Y3Mg3Zn2Ga (#189) / r2SCAN (remark: metallic, and in good metals electrons carry most of the heat) / K/G: 1.99 / longitudinal wave velocity: 4.76 km s⁻¹ / S-wave velocity VS: 2.62 km s⁻¹ / average sound speed v_avg: 2.92 km s⁻¹ / Debye temperature: 307 K / κph,min: 0.69 W m⁻¹ K⁻¹
MnCo2Ga8 (#65) / r2SCAN (remark: metallic, and in good metals electrons carry most of the heat) / K/G: 1.69 / longitudinal wave velocity: 4.89 km s⁻¹ / S-wave velocity VS: 2.81 km s⁻¹ / average sound speed v_avg: 3.12 km s⁻¹ / Debye temperature: 368 K / κph,min: 0.91 W m⁻¹ K⁻¹
C10H10ClNO (P21) / r2SCAN+rVV10 / K/G: 3.87 / longitudinal wave velocity: 3.55 km s⁻¹ / S-wave velocity VS: 1.56 km s⁻¹ / average sound speed v_avg: 1.76 km s⁻¹ / Debye temperature: 246 K / κph,min: 0.82 W m⁻¹ K⁻¹
Ca3NiAg (P21/m) / r2SCAN (remark: metallic, and in good metals electrons carry most of the heat) / K/G: 2.49 / longitudinal wave velocity: 3.84 km s⁻¹ / S-wave velocity VS: 1.96 km s⁻¹ / average sound speed v_avg: 2.20 km s⁻¹ / Debye temperature: 218 K / κph,min: 0.48 W m⁻¹ K⁻¹
Mg2SeS (P3m1) / r2SCAN / K/G: 2.84 / longitudinal wave velocity: 5.41 km s⁻¹ / S-wave velocity VS: 2.65 km s⁻¹ / average sound speed v_avg: 2.98 km s⁻¹ / Debye temperature: 305 K / κph,min: 0.71 W m⁻¹ K⁻¹
CsGaCl4 (Pnma) / r2SCAN+rVV10 / K/G: 3.22 / longitudinal wave velocity: 2.49 km s⁻¹ / S-wave velocity VS: 1.17 km s⁻¹ / average sound speed v_avg: 1.32 km s⁻¹ / Debye temperature: 124 K / κph,min: 0.27 W m⁻¹ K⁻¹
MnCrTi3(PO4)6 (#1) / r2SCAN+U / K/G: 2.20 / longitudinal wave velocity: 7.65 km s⁻¹ / S-wave velocity VS: 4.07 km s⁻¹ / average sound speed v_avg: 4.55 km s⁻¹ / Debye temperature: 582 K / κph,min: 1.6 W m⁻¹ K⁻¹
Hf3AlC (#63) / r2SCAN (remark: metallic, and in good metals electrons carry most of the heat) / K/G: 1.38 / longitudinal wave velocity: 5.18 km s⁻¹ / S-wave velocity VS: 3.15 km s⁻¹ / average sound speed v_avg: 3.48 km s⁻¹ / Debye temperature: 400 K / κph,min: 0.96 W m⁻¹ K⁻¹
Ca6Pt2N (#14) / r2SCAN (remark: metallic, and in good metals electrons carry most of the heat) / K/G: 2.05 / longitudinal wave velocity: 3.89 km s⁻¹ / S-wave velocity VS: 2.11 km s⁻¹ / average sound speed v_avg: 2.36 km s⁻¹ / Debye temperature: 238 K / κph,min: 0.52 W m⁻¹ K⁻¹
NaSr3PdO6 (#167) / r2SCAN (remark: metallic, and in good metals electrons carry most of the heat) / K/G: 1.91 / longitudinal wave velocity: 5.75 km s⁻¹ / S-wave velocity VS: 3.19 km s⁻¹ / average sound speed v_avg: 3.56 km s⁻¹ / Debye temperature: 440 K / κph,min: 1.2 W m⁻¹ K⁻¹
IrZnIn2 (#194) / r2SCAN (remark: metallic, and in good metals electrons carry most of the heat) / K/G: 2.74 / longitudinal wave velocity: 4.18 km s⁻¹ / S-wave velocity VS: 2.07 km s⁻¹ / average sound speed v_avg: 2.33 km s⁻¹ / Debye temperature: 262 K / κph,min: 0.67 W m⁻¹ K⁻¹
K2BaS12O12 (#13) / r2SCAN / K/G: 2.25 / longitudinal wave velocity: 3.16 km s⁻¹ / S-wave velocity VS: 1.67 km s⁻¹ / average sound speed v_avg: 1.86 km s⁻¹ / Debye temperature: 203 K / κph,min: 0.49 W m⁻¹ K⁻¹
LaMg5Pd2 (#71) / r2SCAN (remark: metallic, and in good metals electrons carry most of the heat) / K/G: 2.74 / longitudinal wave velocity: 4.38 km s⁻¹ / S-wave velocity VS: 2.17 km s⁻¹ / average sound speed v_avg: 2.44 km s⁻¹ / Debye temperature: 258 K / κph,min: 0.62 W m⁻¹ K⁻¹
Sc6FeGe2 (#189) / r2SCAN (remark: metallic, and in good metals electrons carry most of the heat) / K/G: 1.55 / longitudinal wave velocity: 5.89 km s⁻¹ / S-wave velocity VS: 3.47 km s⁻¹ / average sound speed v_avg: 3.84 km s⁻¹ / Debye temperature: 419 K / κph,min: 0.96 W m⁻¹ K⁻¹
Tl2PbCr2O8 (#166) / r2SCAN / K/G: 4.07 / longitudinal wave velocity: 2.78 km s⁻¹ / S-wave velocity VS: 1.20 km s⁻¹ / average sound speed v_avg: 1.35 km s⁻¹ / Debye temperature: 160 K / κph,min: 0.45 W m⁻¹ K⁻¹
Nb2CoGa3 (P63/mmc) / r2SCAN (remark: metallic, and in good metals electrons carry most of the heat) / K/G: 1.65 / longitudinal wave velocity: 6.03 km s⁻¹ / S-wave velocity VS: 3.49 km s⁻¹ / average sound speed v_avg: 3.87 km s⁻¹ / Debye temperature: 472 K / κph,min: 1.2 W m⁻¹ K⁻¹
Co2AuSi4 (R-3m) / r2SCAN (remark: metallic, and in good metals electrons carry most of the heat) / K/G: 3.21 / longitudinal wave velocity: 5.59 km s⁻¹ / S-wave velocity VS: 2.62 km s⁻¹ / average sound speed v_avg: 2.95 km s⁻¹ / Debye temperature: 367 K / κph,min: 1.0 W m⁻¹ K⁻¹
MoFe2Ni9 (#123) / r2SCAN (remark: metallic, and in good metals electrons carry most of the heat) / K/G: 2.21 / longitudinal wave velocity: 6.26 km s⁻¹ / S-wave velocity VS: 3.33 km s⁻¹ / average sound speed v_avg: 3.72 km s⁻¹ / Debye temperature: 496 K / κph,min: 1.4 W m⁻¹ K⁻¹
Y3HfZr2N6 (#12) / r2SCAN (remark: metallic, and in good metals electrons carry most of the heat) / K/G: 1.38 / longitudinal wave velocity: 7.54 km s⁻¹ / S-wave velocity VS: 4.58 km s⁻¹ / average sound speed v_avg: 5.06 km s⁻¹ / Debye temperature: 640 K / κph,min: 1.7 W m⁻¹ K⁻¹
Ti2PdSn (P4/mmm) / r2SCAN (remark: metallic, and in good metals electrons carry most of the heat) / K/G: 2.42 / longitudinal wave velocity: 5.21 km s⁻¹ / S-wave velocity VS: 2.69 km s⁻¹ / average sound speed v_avg: 3.01 km s⁻¹ / Debye temperature: 347 K / κph,min: 0.88 W m⁻¹ K⁻¹
Ru3PtGa4 (#47) / r2SCAN (remark: metallic, and in good metals electrons carry most of the heat) / K/G: 2.24 / longitudinal wave velocity: 5.45 km s⁻¹ / S-wave velocity VS: 2.88 km s⁻¹ / average sound speed v_avg: 3.22 km s⁻¹ / Debye temperature: 401 K / κph,min: 1.1 W m⁻¹ K⁻¹
GaAl4 (R-3m) / r2SCAN (remark: metallic, and in good metals electrons carry most of the heat) / K/G: 3.24 / longitudinal wave velocity: 5.72 km s⁻¹ / S-wave velocity VS: 2.68 km s⁻¹ / average sound speed v_avg: 3.01 km s⁻¹ / Debye temperature: 355 K / κph,min: 0.96 W m⁻¹ K⁻¹
AgVP2O7 (#14) / r2SCAN+U / K/G: 2.10 / longitudinal wave velocity: 6.09 km s⁻¹ / S-wave velocity VS: 3.28 km s⁻¹ / average sound speed v_avg: 3.67 km s⁻¹ / Debye temperature: 477 K / κph,min: 1.3 W m⁻¹ K⁻¹
CoMn2O6 (#12) / r2SCAN+U+rVV10 / K/G: 1.60 / longitudinal wave velocity: 5.42 km s⁻¹ / S-wave velocity VS: 3.17 km s⁻¹ / average sound speed v_avg: 3.51 km s⁻¹ / Debye temperature: 481 K / κph,min: 1.4 W m⁻¹ K⁻¹
GeVMoO6 (#7) / r2SCAN+U / K/G: 1.99 / longitudinal wave velocity: 8.45 km s⁻¹ / S-wave velocity VS: 4.64 km s⁻¹ / average sound speed v_avg: 5.17 km s⁻¹ / Debye temperature: 709 K / κph,min: 2.1 W m⁻¹ K⁻¹
Ni6Ge2P (#189) / r2SCAN (remark: metallic, and in good metals electrons carry most of the heat) / K/G: 2.97 / longitudinal wave velocity: 5.77 km s⁻¹ / S-wave velocity VS: 2.78 km s⁻¹ / average sound speed v_avg: 3.12 km s⁻¹ / Debye temperature: 413 K / κph,min: 1.2 W m⁻¹ K⁻¹
Ca3MnNi8 (#160) / r2SCAN (remark: metallic, and in good metals electrons carry most of the heat) / K/G: 2.37 / longitudinal wave velocity: 5.30 km s⁻¹ / S-wave velocity VS: 2.76 km s⁻¹ / average sound speed v_avg: 3.08 km s⁻¹ / Debye temperature: 378 K / κph,min: 1.0 W m⁻¹ K⁻¹
Y2NiPd (#26) / r2SCAN (remark: metallic, and in good metals electrons carry most of the heat) / K/G: 3.56 / longitudinal wave velocity: 4.19 km s⁻¹ / S-wave velocity VS: 1.89 km s⁻¹ / average sound speed v_avg: 2.14 km s⁻¹ / Debye temperature: 230 K / κph,min: 0.58 W m⁻¹ K⁻¹
Ca2Pt3O8 (#166) / r2SCAN / K/G: 2.85 / longitudinal wave velocity: 5.05 km s⁻¹ / S-wave velocity VS: 2.47 km s⁻¹ / average sound speed v_avg: 2.78 km s⁻¹ / Debye temperature: 350 K / κph,min: 1.0 W m⁻¹ K⁻¹
Ta2RhIrSn2 (#6) / r2SCAN / K/G: 2.37 / longitudinal wave velocity: 4.84 km s⁻¹ / S-wave velocity VS: 2.51 km s⁻¹ / average sound speed v_avg: 2.81 km s⁻¹ / Debye temperature: 311 K / κph,min: 0.75 W m⁻¹ K⁻¹
Rb6OBr4 (R-3c) / r2SCAN+rVV10 / K/G: 1.68 / longitudinal wave velocity: 2.75 km s⁻¹ / S-wave velocity VS: 1.58 km s⁻¹ / average sound speed v_avg: 1.76 km s⁻¹ / Debye temperature: 159 K / κph,min: 0.30 W m⁻¹ K⁻¹
Cu2MgF8 (#14) / r2SCAN / K/G: 1.88 / longitudinal wave velocity: 4.29 km s⁻¹ / S-wave velocity VS: 2.39 km s⁻¹ / average sound speed v_avg: 2.67 km s⁻¹ / Debye temperature: 348 K / κph,min: 0.97 W m⁻¹ K⁻¹